Ti2TaN2 (space group #64); PET-MAD, harmonic, at constant volume, on a structure that the potential relaxed and DFT didn't; constant-volume heat capacity CV at 298 K (MLIP, harmonic approximation) 96.5 J/(mol K)
a-Ag–Sb–Se (7 at.% Ag, 43 at.% Sb and 50 at.% Se); r²SCAN+rVV10 (remark: a learned potential made the glass); vibrational contribution to the entropy at 300 K 5.56 k_B per atom; zero point energy EZP 20.8 meV atom⁻¹
CuPN2 (space group #122); r2SCAN; isochoric molar heat capacity at 50 K 11.2 J/(mol K); isochoric molar heat capacity at 100 K 26.0 J/(mol K); isochoric molar heat capacity at 200 K 47.6 J/(mol K); isochoric molar heat capacity at 298 K 63.6 J/(mol K); isochoric molar heat capacity at 600 K 86.4 J/(mol K); isochoric molar heat capacity at 1000 K 94.4 J/(mol K)
HgCd5O6 (space group #12); r2SCAN; E_above_hull 39 meV atom⁻¹; cohesive energy 2.99 eV per atom; D(EF) 0.05 per eV per atom; γ_bare 1.3 mJ/(mol K²); D_calc 8.97 g/cm³; formation energy E_f calculated with spin–orbit coupling (SOC) -1.077 eV per atom